Calculations on BaAlN (P4/nmm, no. 129) with vdW-DF3-opt2 yield a cell volume V (6 atoms) of 128.5 Å³ and a volume per atom of 21.41 Å³.
With r²SCAN, we obtain for SrCaMg$_4$Pt$_2$ (Pm, no. 6) a unit cell volume of 190.3 Å³ and a number of formula units Z of 1.
With r²SCAN, we obtain for CsLa2BiO6 (F-43m) a cell volume (Z = 4) of 684.8 Å³.
With LDA, we obtain for RuLiZn$_2$ (Fm$\bar{3}$m, no. 225) a unit cell volume of 198.4 Å³, a number of formula units Z of 4 and a volume per atom of 12.40 Å³.
Calculations on Ta2ScLaO8 (I-4) with PBEsol yield a volume of the unit cell (Z = 2) of 293.5 Å³.
With PET-MAD-S 1.6 (machine-learned potential), we obtain for SiSn (Fm-3m) a unit cell volume (8 atoms) of 180.9 Å³ and a volume per atom of 22.61 Å³.
With r²SCAN, we obtain for Y4N3 (R-3m) a volume of the unit cell (hexagonal axes, Z = 3) of 364.4 Å³.
With r²SCAN, we obtain for YAg$_2$ (Imma, no. 74) a volume of the unit cell of 263.0 Å³ and a number of atoms in the cell of 12.
With r²SCAN, we obtain for Sr$_2$GdRuO$_6$ (P2$_1$/c, no. 14) a conventional cell volume (Z = 2) of 279.0 Å³.
Calculations on Cs$_3$BiCl$_6$ (Fm$\bar{3}$m, no. 225) with PBEsol yield a volume of the unit cell of 1623 Å³ and a number of formula units Z of 4.
With LDA, we obtain for CsKSe (R$\bar{3}$m, no. 166) a unit-cell volume (hexagonal axes, 18 atoms) of 721.6 Å³.
With PET-OMAD-S (machine-learned potential), we obtain for GeTe (P6$_3$/mmc, no. 194) a cell volume V (4 atoms) of 104.6 Å³.
With PBEsol, we obtain for Ta5Ga3 (I4/mcm) a conventional cell volume of 522.7 Å³ and a number of formula units Z of 4.
With r²SCAN, we obtain for CaMg(TeO$_3$)$_2$ (R$\bar{3}$, no. 148) a volume of the unit cell (hexagonal axes) of 432.6 Å³ and a number of atoms in the cell of 30.
With PBE, we obtain for Ga3PAs2 (Imm2) a volume of the unit cell of 272.4 Å³, a number of formula units Z of 2 and a volume per atom of 22.70 Å³.
With PBEsol, we obtain for YNiMnZn (R3m, no. 160) a unit cell volume (hexagonal axes) of 206.0 Å³, a number of formula units Z of 3 and a volume per atom of 17.16 Å³.